Simulation summary

| Crystal | Symmetry | Case | expt. | Functional | Remark | net spin moment [Bohr magnetons per atom] |
|---|---|---|---|---|---|---|
| PdRhSr₃ | P2₁/c, No. 14 | - | - | r2SCAN meta-GGA | - | 0.0 |
| Ni₅Zr | Cmmm, No. 65 | - | - | r2SCAN meta-GGA | - | 0.2 |
| ReTa₃ | Fm3̄m, No. 225 | - | - | r2SCAN meta-GGA | - | 0.0 |
| Ga₂Mn₃Zn₂ | C2/m, No. 12 | - | - | r2SCAN meta-GGA | - | 1.5 |
| In3GaBi4 | P-43m | - | - | r²SCAN+rVV10 | - | 0.0 |
| CsGdO₃Zn | Cmcm, No. 63 | - | - | r2SCAN meta-GGA | - | 0.0 |
| F₆FeGe | P1̄, No. 2 | - | - | r²SCAN+U | - | 0.0 |
| Am₂O₆Y | Immm, No. 71 | - | - | r2SCAN meta-GGA | - | 1.0 |
| V5Mn6Si | Cmmm | (010) surface, 18.0 Å film | - | r2SCAN meta-GGA | doubtful | 0.5 |
| MnSe(112̄0) surface | P6₃/mmc, No. 194 | film 7.5 angstroms in thickness | - | HISS | not the ground state | 2.5 |
| Co₂FeNiZr₂ | C2/m, No. 12 | in the Zr₂Co₂NiPd lattice | - | DFT (PBEsol) | - | 0.4 |
| Br₅FeH₂ | P2₁/m, No. 11 | - | - | r²SCAN+U+rVV10 | - | 0.0 |
| Ca₄N₂S | Pnma, No. 62 | - | - | r²SCAN+rVV10 | - | 0.0 |
| HfN₄Zr₄ | I4/m, No. 87 | - | - | DFT (PBEsol) | - | 0.0 |
| BiNpCl2F6 | Pmmn | - | - | r²SCAN+rVV10 | - | 0.0 |
| CaFe₆Ga₆ | Immm, No. 71 | - | - | r2SCAN meta-GGA | - | 0.0 |
| Au₃O₃Y | R3̄c, No. 167 | - | - | r2SCAN meta-GGA | - | 0.0 |
| CrO₆PbSb | P3̄1c, No. 163 | - | - | r²SCAN+U | - | 0.0 |
| AlBe₃O₇PbSc | Cmc2₁, No. 36 | - | - | r2SCAN meta-GGA | - | 0.0 |
| Co2Ir3Al4 | Pmmm | spins parallel | - | v2-sregTM | - | 0.5 |
| La₄PdSn | P2₁/m, No. 11 | - | - | r2SCAN meta-GGA | - | 0.0 |
| Ti6Co5Rh | Immm | - | - | r2SCAN meta-GGA | - | 0.4 |
| CIn₂Pd₂Rh₄ | P4/mmm, No. 123 | - | - | r2SCAN meta-GGA | - | 0.0 |
| Cu₅Ni | P3̄m1, No. 164 | - | - | TM | - | 0.0 |
| Cl₈LiNa₄V | Cmmm, No. 65 | - | - | r²SCAN+U | - | 0.1 |
| KOs2O6 | Fd-3m | - | - | revTPSS | - | 0.0 |
| Mn₇Ru | Im3̄m, No. 229 | - | - | DFT (PBEsol) | - | 1.1 |
| MnCrTiO6 | P42nm | - | - | r²SCAN+U | - | 0.6 |
| In₂OY₄ | I4/mmm, No. 139 | - | - | r2SCAN meta-GGA | - | 0.0 |
| AlGdO₂ | P2₁/c, No. 14 | - | - | r2SCAN meta-GGA | the magnetic order is undecided | 0.0 |
| full-Heusler Co₂FeSi | - | - | saturation moment per atom 1.5 μB (L2_1 Heusler) | r2SCAN meta-GGA | - | 1.5 |
| YMoFe | R-3m | - | - | r2SCAN meta-GGA | - | 0.4 |